Simulation summary

Within dielectric-dependent PBE0, an a-Si₀.₈Ta₀.₂O₁.₂₈N₀.₅₅/GaN stack (remark: a learned potential made the glass) is found to have a calculated Eg,ins of 5.95 eV. an a-Zr₀.₈Hf₀.₂O₁.₄₅N₀.₃₆/SiGe stack was studied in dielectric-dependent PBE0 (remark: a learned potential made the glass; this method failed its lab check), where its calculated Eg,ins equals 4.455 eV. Within dielectric-dependent PBE0, amorphous Hf0.9Lu0.1O1.95 on monolayer MoTe2 (remark: a learned potential made the glass; this method failed its lab check) is found to have a calculated Eg,ins of 6.189 eV. an a-Dy₀.₈Hf₀.₂O₁.₆/4H-SiC stack was studied in dielectric-dependent PBE0 (remark: a learned potential made the glass; 4f levels left out), where its calculated Eg,ins equals 5.512 eV. Within dielectric-dependent PBE0, an a-Ta₂O₅/GaP stack (remark: a learned potential made the glass; this method failed its lab check) is found to have a calculated Eg,ins of 5.679 eV. Within dielectric-dependent PBE0, an a-Hf₀.₇Ge₀.₃O₁.₄₅N₀.₃₆/4H-SiC stack (remark: a learned potential made the glass) is found to have a calculated Eg,ins of 4.891 eV. Within dielectric-dependent PBE0, an a-Ta₀.₉Si₀.₁O₂.₄₅/Ge stack (remark: a learned potential made the glass; this method failed its lab check) is found to have a calculated Eg,ins of 5.789 eV. Within dielectric-dependent PBE0, an a-ZrO₂/InGaP₂ stack (remark: a learned potential made the glass; this method failed its lab check) is found to have a calculated Eg,ins of 5.448 eV.